| crystal | symmetry | system | method | remark | surface energy γ [J/m²] |
|---|---|---|---|---|---|
| Nb4Ru (111) | C2/m, no. 12 | - | r2SCAN | - | 2.40 |
| KCuTe (11-20) | P6_3/mmc, no. 194 | 11.0 Å film | mBEEF | doubtful: it includes the strain energy of another functional's geometry | 0.33 |
| L12 Cu3Al (221) | - | - | r2SCAN | - | 1.67 |
| VMn7Co4Zn2Ga2 (001) | P-42m, no. 111 | - | r2SCAN | - | 1.98 |
| Ba2MgSi2O7 (001) | C2/c, no. 15 | outermost layer Ba, subsurface O | r2SCAN | - | 1.23 |
| Ba2ZnGa (10-2) | P2_1/m, no. 11 | - | r2SCAN | - | 0.45 |
| BaCa2O3 | P-3m1 | (10-11) surface | r2SCAN | - | 0.64 |
| CaFe4As12 | Im-3 | (301) surface | r2SCAN | - | 1.08 |
| Ho3ONSe2 (112) | C2/m, no. 12 | - | r2SCAN | - | 0.75 |
| Cu8Ag (301) | I4/mmm, no. 139 | - | r2SCAN | - | 1.43 |
| Ba4Nb25O40 (001) | P2/m, no. 10 | - | PBEsol | - | 0.71 |
| Ba3Al2Ge3 | Cmcm | (010) surface | r2SCAN | - | 0.26 |
| ZrNbFe3Rh | R3m | (10-11) surface | r2SCAN | - | 2.43 |
| Ta5PtZn2 (110) | P-4m2, no. 115 | - | r2SCAN | - | 2.28 |
| Zr5S2 (001) | C2/c, no. 15 | 15.9 Å film | BEEF-vdW | doubtful: it includes the strain energy of another functional's geometry | 1.64 |
| CaMgAl2Si2N6 (13-3) | Pc, no. 7 | - | r2SCAN | - | 1.81 |